{"compound": "Sr4NiSn8", "space_group": "Pmm2", "method": "r2SCAN", "cell volume [Å³]": 384.3, "number of atoms in the cell": 13}
{"compound": "NiAgCu3", "space_group": "No. 44", "method": "EAM (force field)", "unit-cell volume [Å³]": 131.8, "number of atoms in the cell": 10}
{"compound": "tetragonal lead(II,IV) oxide", "method": "r²SCANh", "unit cell volume [Å³]": 521.1, "number of formula units Z": 4}
{"compound": "NaCoAs3O9", "space_group": "No. 9", "method": "PBE+U", "cell volume V [Å³]": 849.0, "number of formula units Z": 4}
{"compound": "In3GaTa4O16", "space_group": "No. 5", "method": "PBEsol", "cell volume V [Å³]": 563.3, "number of formula units Z": 2}
{"compound": "LiCuFeAlO4", "space_group": "No. 156", "method": "r²SCAN+U", "unit cell volume [Å³]": 76.72, "number of formula units Z": 1}
{"compound": "KVOBr3Cl", "space_group": "No. 1", "method": "r2SCAN", "unit cell volume [Å³]": 188.6, "number of formula units Z": 1}
{"compound": "hafnium tin carbide MAX phase", "space_group": "No. 194", "method": "PBEsol", "cell volume V (Z = 2) [Å³]": 135.6, "volume per atom [Å³]": 16.95}